Simulation summary

[r²SCAN+U+rVV10] monoclinic Co(H2PO4)2·2H2O (#14): vibrational entropy (50 K) = 21 J/(mol K), vibrational entropy (100 K) = 69 J/(mol K), vibrational entropy (200 K) = 170 J/(mol K), vibrational entropy (298 K) = 258 J/(mol K), vibrational entropy (600 K) = 479 J/(mol K), vibrational entropy (1000 K) = 685 J/(mol K)
[DFT (r2SCAN)] Nb2VB4 (Immm): energy above hull = 73 meV/atom, cohesive energy = 6.82 eV/atom, states at Fermi level = 0.37 per eV per atom, unenhanced Sommerfeld coefficient = 6.09 mJ/(mol K²), density = 6.71 g/cm³
[DFT (r2SCAN)] tetragonal Sr2Cu4ZnGa3 (#115): energy above hull = 53 meV/atom, cohesive energy = 3.19 eV/atom, states at Fermi level = 0.48 per eV per atom, unenhanced Sommerfeld coefficient = 11.2 mJ/(mol K²), density = 6.23 g/cm³
[DFT (r2SCAN)] conichalcite (CaCu(AsO4)(OH)): vibrational entropy (50 K) = 9.0 J/(mol K), vibrational entropy (100 K) = 39.6 J/(mol K), vibrational entropy (200 K) = 106.2 J/(mol K), vibrational entropy (298 K) = 162.0 J/(mol K), vibrational entropy (600 K) = 285.3 J/(mol K), vibrational entropy (1000 K) = 388.8 J/(mol K)
[r²SCAN+rVV10] amorphous In0.78Ga0.17Sn0.05O1.52 (remark: a learned potential made the glass): vibrational entropy at 300 K = 2.63 k_B per atom, zero-point energy = 62.0 meV/atom
[PBEsol+DMFT] YRuGa (P-6m2): electronic heat capacity coefficient γ = 5.055 mJ/(mol K²)
[DFT (r2SCAN)] tetragonal Ta5Ga3 (#140): vibrational entropy (50 K) = 28.0 J/(mol K), vibrational entropy (100 K) = 95.2 J/(mol K), vibrational entropy (200 K) = 204.8 J/(mol K), vibrational entropy (298 K) = 278.4 J/(mol K), vibrational entropy (600 K) = 414.4 J/(mol K), vibrational entropy (1000 K) = 515.2 J/(mol K)
[DFT (r2SCAN)] La2NiCu3 (Pmm2): energy above hull = 6 meV/atom, cohesive energy = 4.24 eV/atom, states at Fermi level = 0.75 per eV per atom, unenhanced Sommerfeld coefficient = 10.68 mJ/(mol K²), density = 7.21 g/cm³
[DFT (r2SCAN)] hexagonal Zr6VGa2 (#189): energy above hull = 63 meV/atom, cohesive energy = 5.23 eV/atom, states at Fermi level = 0.85 per eV per atom, unenhanced Sommerfeld coefficient = 18.09 mJ/(mol K²), density = 6.56 g/cm³
[r²SCAN+rVV10, harmonic] tetragonal NaCd2InTe4 (#121): ratio of the lowest phonon gap's upper edge to its lower (1 if there is no gap) by r2SCAN = 1.07, zero-point energy by r2SCAN = 20.0 meV per atom, vibrational entropy at 298 K by r2SCAN = 376.0 J/(mol K)
[r²SCAN+rVV10] cubic Cs2PoI6 (#225): isochoric heat capacity (50 K) = 170.1 J/(mol K), isochoric heat capacity (100 K) = 206.1 J/(mol K), isochoric heat capacity (200 K) = 219.6 J/(mol K), isochoric heat capacity (298 K) = 222.3 J/(mol K), isochoric heat capacity (600 K) = 224.1 J/(mol K), isochoric heat capacity (1000 K) = 224.1 J/(mol K)
[DFT (r2SCAN)] tetragonal CrPd6Au (#123): energy above hull = 0.0 meV/atom, cohesive energy = 4.05 eV/atom, states at Fermi level = 1.24 per eV per atom, unenhanced Sommerfeld coefficient = 23.36 mJ/(mol K²), density = 12.19 g/cm³, formation energy with spin-orbit coupling = -0.117 eV/atom